* WAu2 (P6/mmm): r2SCAN volume of the conventional unit cell 50.07 Å³, number of atoms in the cell 3
* MgNi5Sn (P4/mmm): r2SCAN unit cell volume (Z = 1) 93.12 Å³
* Hf$_{2}$ZrN (Cmmm): SevenNet-l3i5 (machine-learned potential) cell volume V (Z = 2) 142.5 Å³, volume per atom 17.81 Å³
* MgZrN$_{2}$ (Pnma): PBEsol volume of the conventional unit cell 210.3 Å³, number of atoms in the cell 16
* MnCr$_{2}$VTe$_{6}$ (P$\bar{3}$1c): r2SCAN volume of the conventional unit cell (20 atoms) 519.8 Å³, volume per atom 25.99 Å³
* ZnGeS3 (R-3): PBEsol unit cell volume (hexagonal axes, Z = 6) 568.7 Å³
* BaMg$_{5}$Hg$_{2}$ (Immm): PBEsol unit-cell volume 413.1 Å³, number of atoms in the cell 16
* W$_{2}$MoN$_{3}$ (P$\bar{6}$m2): WC cell volume (6 atoms) 60.94 Å³
* C12H4At4Se2S4 (P-1): rVV10 (remark: doubtful: the cell isn't fully relaxed) conventional cell volume (26 atoms) 481.9 Å³
* ScNiIrSi$_{3}$ (I4/mmm): r2SCAN conventional cell volume 370.3 Å³, number of atoms in the cell 24, volume per atom 15.43 Å³
* LiMg6Ni (I4/mmm): r2SCAN cell volume V (16 atoms) 302.7 Å³, volume per atom 18.92 Å³
* CsSnH (P2$_{1}$/m): PET-MAD-S 1.6 (machine-learned potential) unit cell volume (6 atoms) 205.6 Å³